Calculated properties

- CeOsSi3 [I4mm]: DFT (r2SCAN) unscreened Drude plasma frequency ħω_p 2.36 eV, ħω of the lowest plasmon 17.21 eV, solar energy absorption of an opaque layer 46 %, daylight transmittance of a 10 nm film 22 %, width of the photon-energy range with hyperbolic dispersion 0.00 eV, mean imaginary dielectric constant ε₂ due to interband transitions at wavelengths of 800 to 2500 nm 31
- Sr2BiSb2 [Immm]: r2SCAN+rVV10 mean imaginary dielectric constant ε₂ due to interband transitions at wavelengths of 800 to 2500 nm 7.6
- Ru5ZnAl7 [Cmmm]: DFT (r2SCAN) RMS Fermi velocity v_F,rms 4.90 10⁵ m/s, plasma frequency for light polarized along a 4.37 eV, ω_p,b 2.18 eV, plasma frequency for light polarized along c 4.34 eV
- HfTi2Pt4Sb4 [I-42m]: DFT (r2SCAN) hydrostatic pressure coefficient of the energy gap 1.6 meV/GPa, theoretical hydrostatic deformation potential of the gap (dE_g/dlnV) -0.21 eV, theoretical V(∂E_g^dir/∂V) -0.49 eV, bulk modulus under hydrostatic loading 131 GPa
- WTaC2 [Pmm2]: MACE-MPA-0 (machine-learned potential) heat of formation -0.22 eV atom⁻¹
- double perovskite Ba2ScNbO6, conduction electrons: r2SCAN + spin-orbit coupling S (300 K, doping 1e+18 cm⁻³) -629 uV/K, S (300 K, doping 1e+19 cm⁻³) -432 uV/K, S (300 K, doping 1e+20 cm⁻³) -244 uV/K, S (300 K, doping 1e+21 cm⁻³) -89 uV/K
- Y3CuSiS7 [P63]: DFT (r2SCAN) (remark: signs depend on the cell's orientation) second-order NLO tensor element d33 6.10 pm/V, second-order NLO tensor element d31 0.22 pm/V
- Fe2PtAu [Pmmm]: DFT (r2SCAN) d_NN(Fe–Fe) 2.53 Å, nearest-neighbour Fe–Pt distance 2.68 Å, nearest-neighbour Pt–Au distance 2.73 Å
- Sr6HoSc(BO3)6 [R-3], at 300 K: DFT (r2SCAN) κ_L ∥ a (within one 100 nm grain) 1.3 W/m-K, b-axis κ_ph within one 100 nm crystallite 1.3 W/m-K, c-axis lattice thermal conductivity of a single 100 nm grain 1.5 W/m-K
- Ni7GaB2 [I4/mmm]: DFT (r2SCAN) L* 81, a* value 0.00, CIELAB b* (+ yellow, − blue) 3, C* value in CIELAB color space 3
- In2NpBr3F3 [Imm2]: DFT (r2SCAN) net magnetization 0.00 Bohr magnetons per atom
- La2O2(CO3) [Ama2]: DFT (r2SCAN) G 44.2 GPa, Young's modulus 118 GPa, ν 0.33, crystal density 5.33 g/cc, bulk modulus under hydrostatic loading 112 GPa, universal anisotropy index A^U 0.51
- C20H24Br2N8O6S2 [P-1]: r2SCAN + spin-orbit coupling spin-splitting energy ΔE (VB) 0.00 meV, spin-splitting coefficient α_VB 0.00 eV Å, conduction-band spin splitting 0.00 meV, linear spin-splitting coefficient of the conduction band 0.00 eV Å
- K3Eu(AsO4)2 [P21/m]: DFT (r2SCAN) K 3p orbital occupancy per atom 6.0, centroid of the occupied K 3p PDOS (E_VBM = 0) -11.48 eV, Eu 5d orbital occupancy per atom 1.2, centroid of the occupied Eu 5d PDOS (E_VBM = 0) -2.90 eV, Eu 4f orbital occupancy per atom 6.2, centroid of the occupied Eu 4f PDOS (E_VBM = 0) -0.89 eV
- La2NiSnO6 [P21/c], at T = 600 K: r2SCAN+U κ_L along a 2.6 W/m-K, lattice thermal conductivity along the b axis 2.2 W/m-K, c-axis lattice thermal conductivity 2.5 W/m-K
- F-43m InAs(110) on F-43m CdS(110): r2SCAN+rVV10 band offset VBM(InAs) − VBM(CdS) 1.17 eV
- MgZr(BO3)2 [R-3]: DFT (r2SCAN) crystal density 3.91 g/cc, ΔE vs. competing phases 16 meV atom⁻¹, atomization energy per atom 6.72 eV atom⁻¹
- Zr2S [P63/mmc], pressure: 10 GPa: r2SCAN+SOC volume per atom 19.0 Å3/atom
- Sr2IrPt3Sb4 [P-4m2]: DFT (r2SCAN) Bader partial charge averaged over Sr sites 1.45 e, Bader partial charge averaged over Ir sites -0.95 e, Bader partial charge averaged over Pt sites -1.10 e, Bader partial charge averaged over Sb sites 0.33 e
- In2SbSe [P4/mmm]: r2SCAN+rVV10 density of states at the Fermi energy including spin-orbit interaction 0.30 per eV per atom
- Ni5B3 [I4/mcm]: DFT (r2SCAN) mean Ni Bader volume 9.2 Å³, mean B Bader volume 7.1 Å³
- BaAgScS3 [Pnma], v_S defect, Wyckoff 4c, x = 0.11, y = 0.25, z = 0.86: r2SCAN with HSE06 band edges (remark: further charges may be stable) zero-phonon transition energy for electron capture by the q = +2 defect 1.33 eV, relaxation energy for electron capture in charge state +2 0.64 eV, mean phonon energy of the q → q − 1 electron-capture transition with q = +2 18 meV, lower bound to the Huang-Rhys S factor for electron capture at a centre in charge state +2 35.1, classical CC-diagram barrier to nonradiative electron trapping by a defect of charge +2 0.19 eV, peak photon energy emitted if electron capture by the +2 charge state is radiative 0.70 eV
- W2AlInS8 [Cm]: PET-OMAD-S (machine-learned potential) lowest q = 0 optical phonon frequency ν_opt (minus sign if imaginary) 56.89 1/cm
- Fe3Co5 [P4mm], Mo_Fe defect (site 1 of 3), sublattice concentration 1/12: DFT (r2SCAN) lattice parameter a 2.835 Å, lattice constant c 11.39 Å, average of the 8 shortest interatomic distances from the doping site 2.505 Å, per-atom volume change ΔV/V_0 1.451 %
- CaAuBi [P63mc], -1.5% (0001) biaxial strain: DFT (PBEsol) theoretical band gap E_g 0.00 eV
- hafnium(IV) nitride [C2/m]: HSE06 + spin-orbit coupling Seebeck coefficient S (undoped, DOS scattering, 900 K) -752 uV/K
- Cd2P3Cl [C2/c], electrons: r2SCAN + spin-orbit coupling S (900 K, doping 1e+18 cm⁻³) -580 uV/K, S (900 K, doping 1e+19 cm⁻³) -383 uV/K, S (900 K, doping 1e+20 cm⁻³) -196 uV/K, S (900 K, doping 1e+21 cm⁻³) -56 uV/K
- BiAlO3 [Pnma]: hybrid DFT (HSE06) theoretical direct band gap 3.67 eV, theoretical band gap with SOC 2.91 eV, theoretical minimum direct band gap with spin-orbit coupling 3.09 eV
- ZnPb4SSe4 [Imm2]: DFT (r2SCAN) heat of formation -0.60 eV atom⁻¹
- olivine-type Mg2SiSe4, Se_Si defect, at the allowed chemical potentials that minimize its formation energy: r2SCAN with HSE06 band edges formation energy E_f of the defect with charge +2 for a Fermi level at the top of the valence band 0.97 eV, formation energy E_f of the defect with charge +1 for a Fermi level at the top of the valence band 1.11 eV, formation energy E_f of the defect with charge 0 for a Fermi level at the top of the valence band 1.78 eV, formation energy E_f of the defect with charge -1 for a Fermi level at the top of the valence band 3.47 eV, formation energy E_f of the defect with charge -2 for a Fermi level at the top of the valence band 5.51 eV, formation energy E_f of the defect with charge -3 for a Fermi level at the top of the valence band 8.60 eV
- V3Br7Cl [P3m1]: r2SCAN+U+rVV10 V 3d orbital occupancy per atom 3.5, occupied V 3d band center relative to the Fermi level -2.16 eV, Br 4p orbital occupancy per atom 5.4, occupied Br 4p band center relative to the Fermi level -3.22 eV, Cl 3p orbital occupancy per atom 5.5, occupied Cl 3p band center relative to the Fermi level -4.54 eV
- In7GaSb8 [P-4m2], +1.6% uniaxial strain along [110], other dimensions held: DFT (PBEsol) theoretical band gap E_g 0.00 eV